According to r²SCAN, averaged at 300 K, Sr2CaPbO4 (Fmm2) has a mean hole mass of 0.46 mₑ.

According to r²SCAN, AlSrLi2 (Fm-3m) has a density of 2.24 g/cm³, an energy above competing phases of 63 meV/atom, a cohesive energy of 2.20 eV/atom and a states at Fermi level of 0.89 per eV per atom.